Simulation summary

## Ti<sub>2</sub>PtS<sub>4</sub>Se<sub>2</sub> (space group Cm)
HSE06+D3 results
unit cell volume (18 atoms): 363.4 Å³
volume per atom: 20.19 Å³

## NpPt<sub>2</sub>Ge<sub>2</sub> (space group P2<sub>1</sub>/c)
GGA-PBEsol results
unit-cell volume: 364.2 Å³
number of atoms in the cell: 20
volume per atom: 18.21 Å³

## Mn<sub>2</sub>Ni<sub>2</sub>Ta<sub>2</sub>O<sub>9</sub> (space group P-3c1)
PBE+U results
cell volume V: 343.5 Å³
number of atoms in the cell: 30

## bcc palladium
HSE results
unit cell volume: 30.09 Å³
number of atoms in the cell: 2

## SnGe9 (space group R3m)
GGA-PBEsol results
cell volume V (hexagonal axes): 720.5 Å³
number of formula units Z: 3

## CrPO<sub>4</sub> (chromium orthophosphate) (space group Cmmm)
r²SCAN+U results
cell volume V: 102.6 Å³
number of atoms in the cell: 12

## AgCl<sub>4</sub> (space group C2/m)
vdW-DF-cx results
volume of the conventional unit cell (20 atoms): 576.3 Å³

## AlB2-type tantalum diboride (space group P6/mmm)
PET-MAD-S 1.6 (machine-learned potential) results
cell volume: 27.36 Å³
number of formula units Z: 1

## Na3Bi (space group Fm-3m)
GGA-PBEsol results
unit cell volume (16 atoms): 439.3 Å³

## Pt2Mo-type MoNi2 (space group Immm)
r²SCAN results
unit cell volume (Z = 2): 72.12 Å³

## In<sub>3</sub>GaBi<sub>4</sub> (space group P-43m)
PET-MAD-S 1.6 (machine-learned potential) results
unit cell volume: 294.4 Å³
number of atoms in the cell: 8

## MnNb<sub>3</sub>S<sub>6</sub> (space group P6<sub>3</sub>22)
r²SCAN+rVV10 results
unit-cell volume: 362.2 Å³
number of atoms in the cell: 20